First-principles data

| formula | space group | case | method | result |
|---|---|---|---|---|
| rhombohedral SrPdCl6 | R-3m, No. 166 | - | r2SCAN+rVV10 | elastic constant (C11) 20.0 GPa; elastic constant (C12) 16.3 GPa; elastic constant (C13) 29.2 GPa; elastic constant (C33) 86.8 GPa; elastic constant (C44) 27.0 GPa; elastic constant (C14) -5.2 GPa |
| monoclinic Ca2Cr2O7 | C2/m, No. 12 | - | r2SCAN+SOC | magnetic anisotropy constant 0.0077 MJ/m³; magnetic anisotropy energy 0.0038 meV per magnetic atom |
| rhombohedral Sc2Pd3Sn2 | R3m, No. 160 | neutral vacancy on the Sc sublattice (11-fold site), supercell of 28 atoms | r2SCAN meta-GGA | density of states within about 0.4 eV of the Fermi level 0.584 states/eV per atom |
| orthorhombic EuAg2 | Imma, No. 74 | - | r2SCAN meta-GGA | magnetisation 1.14 T; spin polarisation at Fermi level 37 % |
| cubic ScZr7 | Fm-3m, No. 225 | - | r2SCAN meta-GGA | electrons per atom (filled shells, Sc 3d) 1.8; band centre from the Fermi level (filled shells, Sc 3d) -1.21 eV; electrons per atom (filled shells, Zr 4d) 3.1; band centre from the Fermi level (filled shells, Zr 4d) -1.34 eV |
| orthorhombic MgAgAs | Pnma, No. 62 | - | r2SCAN meta-GGA | field gradient Vzz (Mg) -0.39 ×10²¹ V/m²; field gradient's asymmetry (Mg) 0.41; quadrupole coupling size (Mg) 1.86 MHz; highest NQR line (Mg) 0.540 MHz; field gradient Vzz (Ag) -2.14 ×10²¹ V/m²; field gradient's asymmetry (Ag) 0.25 |
| tetragonal AuCu2SbS4 | I-42m, No. 121 | +2% strain along [001], no Poisson relaxation | PBEsol+D3 | density of states within about 0.2 eV of the Fermi level 0.190 states/eV per atom |
| monoclinic C12H6O4S4 | P21/c, No. 14 | - | r2SCAN+rVV10 | electrons per atom (filled shells, C 2p) 2.7; band centre from the valence band top (filled shells, C 2p) -5.56 eV; electrons per atom (filled shells, H 1s) 0.6; band centre from the valence band top (filled shells, H 1s) -7.14 eV; electrons per atom (filled shells, O 2p) 4.8; band centre from the valence band top (filled shells, O 2p) -4.60 eV |